First-principles data

Q: What does HSE06 hybrid DFT give for Pt$_{3}$AlTa [Cmcm]?
A: The cell volume (20 atoms) is 312.6 Å³.

Q: What does DFT (PBE) give for GaAl$_{2}$In$_{3}$N$_{3}$As$_{3}$ [Cm]?
A: The cell volume (24 atoms) is 476.8 Å³.

Q: What does r2SCAN meta-GGA give for AuCu$_{2}$Te$_{6}$ [P$\bar{3}$1m]?
A: The cell volume (Z = 1) is 221.1 Å³ and the volume per atom is 24.56 Å³.

Task: estimate the HSE06+D3 result for Al$_{2}$SeSI$_{2}$ [P$\bar{1}$].
Answer: cell volume (Z = 2) 397.6 Å³

Q: What does BEEF-vdW give for HfTaVSi6 [P2]?
A: The cell volume is 130.5 Å³ and the number of formula units Z is 1.

Q: What does DFT (PBEsol) give for AuAgSrGe$_{2}$ [I$\bar{4}$m2]?
A: The cell volume (10 atoms) is 208.4 Å³.

Q: What does DFT-LDA give for PbBr$_{2}$ (lead bromide) [Cmce]?
A: The cell volume is 403.8 Å³, the number of formula units Z is 4 and the volume per atom is 33.65 Å³.

Task: estimate the r2SCAN meta-GGA result for Pd3Sb2Se2 [C2/m].
Answer: cell volume (Z = 4) 593.6 Å³ and volume per atom 21.20 Å³

Task: estimate the PET-OMAD-S (machine-learned potential) result for Ga$_{3}$YLa$_{2}$N$_{6}$ [C2].
Answer: cell volume (24 atoms) 348.4 Å³ and volume per atom 14.52 Å³

Task: estimate the r²SCAN+rVV10 result for NiTe [P4/nmm].
Answer: cell volume (Z = 2) 83.28 Å³ and volume per atom 20.82 Å³

Q: What does HSE06 hybrid DFT give for γ-lanthanum metaborate?
A: The cell volume (40 atoms) is 356.4 Å³.

Task: estimate the DFT (PBEsol) result for TiRu2Ni [P4/mmm].
Answer: cell volume 51.68 Å³ and number of atoms in the cell 4

Q: What does r2SCAN meta-GGA give for Zn$_{3}$PtBa$_{4}$ [Pmm2]?
A: The cell volume is 272.3 Å³, the number of atoms in the cell is 8 and the volume per atom is 34.04 Å³.

Task: estimate the DFT-LDA result for CaC2-type yttrium dicarbide.
Answer: cell volume 78.14 Å³ and number of formula units Z 2

Task: estimate the r²SCAN+D3(BJ)+SOC result for AlSb (aluminum antimonide) [Cmcm].
Answer: cell volume (8 atoms) 192.3 Å³

Task: estimate the r2SCAN meta-GGA result for Zn$_{3}$AgKS$_{2}$O$_{2}$ [Cm].
Answer: cell volume (18 atoms) 303.4 Å³

Q: What does MACE-MPA-0+D3(BJ) (machine-learned potential) give for InNbO$_{4}$ (indium niobate) [Pban]?
A: The cell volume is 139.4 Å³ and the number of atoms in the cell is 12.

Task: estimate the r²SCAN+D4 result for P$_{4}$S$_{10}$ (phosphorus pentasulfide) [P$\bar{1}$].
Answer: cell volume (Z = 2) 710.4 Å³

Q: What does BEEF-vdW give for CaO$_{3}$ [Aea2]?
A: The cell volume (16 atoms) is 206.2 Å³.

Task: estimate the optB88-vdW result for AlYLaMg [P$\bar{4}$3m].
Answer: cell volume (16 atoms) 431.6 Å³ and volume per atom 26.97 Å³

Q: What does r²SCAN+U give for MnTl$_{2}$F$_{6}$ [P4$_{2}$/mmc]?
A: The cell volume is 313.2 Å³ and the number of formula units Z is 2.

Task: estimate the PET-OMAD-S (machine-learned potential) result for Be$_{4}$B (tetraberyllium boride) [P4/nmm].
Answer: cell volume (10 atoms) 78.04 Å³ and volume per atom 7.804 Å³

Q: What does r²SCAN+U give for Ba$_{3}$WO$_{6}$ (tribarium tungstate) [C2/c]?
A: The cell volume (80 atoms) is 1306 Å³ and the volume per atom is 16.32 Å³.

Task: estimate the DFT (PBE) result for In2AsN [P-4m2].
Answer: cell volume (4 atoms) 87.92 Å³

Task: estimate the PET-MAD-S 1.6 (machine-learned potential) result for calcite-type aluminum orthoborate.
Answer: cell volume (hexagonal axes) 237.9 Å³ and number of atoms in the cell 30

Q: What does MACE-MPA-0 (machine-learned potential) give for Al$_{2}$Rh$_{4}$FeIn [P4/mmm] (remark: not the ground state)?
A: The cell volume (8 atoms) is 115.7 Å³.

Task: estimate the rigid-ion Morse (force field) result for ZnMg$_{3}$O$_{4}$ [P4/mmm].
Answer: cell volume 75.28 Å³ and number of atoms in the cell 8

Task: estimate the r²SCAN+rVV10 result for SrCaBe2O4 [I-4].
Answer: cell volume (16 atoms) 169.9 Å³ and volume per atom 10.62 Å³

Task: estimate the rev-vdW-DF2 result for Mo$_{2}$Te$_{3}$ [P2$_{1}$/m].
Answer: cell volume 258.2 Å³, number of atoms in the cell 10 and volume per atom 25.82 Å³

Task: estimate the rev-vdW-DF2 result for SnZnPt$_{2}$ [F$\bar{4}$3m].
Answer: cell volume (Z = 4) 276.1 Å³ and volume per atom 17.25 Å³

Task: estimate the r2SCAN meta-GGA result for BeCd$_{5}$S$_{3}$Se$_{3}$ [P3m1].
Answer: cell volume (Z = 1) 302.8 Å³

Q: What does MACE-MPA-0 (machine-learned potential) give for HgCdTe2 [F-43m]?
A: The cell volume is 2362 Å³ and the number of formula units Z is 16.